Ce-Mn-Al compound CeMnAl2 [Cmcm, #63] | r2SCAN | unscreened plasma energy of the conduction electrons: 1.54 eV | minimum unscreened plasma energy over polarizations: 1.14 eV | lowest plasmon energy: 14.44 eV | percentage of solar radiation absorbed by an opaque slab: 46 % | luminous transmittance T_lum for a 10 nm thin film: 21 % | energy width ΔE of the hyperbolic window: 0.00 eV
rubidium gold hydride Rb7Au5H2 [Immm, #71] | r2SCAN | unscreened plasma energy of the conduction electrons: 2.04 eV | minimum unscreened plasma energy over polarizations: 1.18 eV | lowest plasmon energy: 1.69 eV | width Δ(ħω) of the transparency band above the plasmon: 0.00 eV | percentage of solar radiation absorbed by an opaque slab: 69 % | luminous transmittance T_lum for a 10 nm thin film: 94 %
Sc-Mg-Ga compound Sc3MgGa2 [P4/mmm, #123] | r2SCAN | unscreened plasma energy of the conduction electrons: 2.80 eV | minimum unscreened plasma energy over polarizations: 2.36 eV | lowest plasmon energy: 13.74 eV | localised surface plasmon Q factor (−ε1/ε2) for 633 nm light: 0.23 | percentage of solar radiation absorbed by an opaque slab: 42 % | luminous transmittance T_lum for a 10 nm thin film: 22 %
zirconium rhodium gallium boride Zr2Rh5GaB2 [P4/mbm, #127] | r2SCAN | unscreened plasma energy of the conduction electrons: 3.98 eV | minimum unscreened plasma energy over polarizations: 1.90 eV | lowest plasmon energy: 13.83 eV | percentage of solar radiation absorbed by an opaque slab: 46 % | luminous transmittance T_lum for a 10 nm thin film: 23 % | energy width ΔE of the hyperbolic window: 0.00 eV
Pd-Ag-Bi compound Pd8AgBi2 [Immm, #71] | r2SCAN | unscreened plasma energy of the conduction electrons: 4.48 eV | minimum unscreened plasma energy over polarizations: 4.12 eV | localised surface plasmon Q factor (−ε1/ε2) for 633 nm light: 0.53 | percentage of solar radiation absorbed by an opaque slab: 35 % | luminous transmittance T_lum for a 10 nm thin film: 24 % | energy width ΔE of the hyperbolic window: 0.00 eV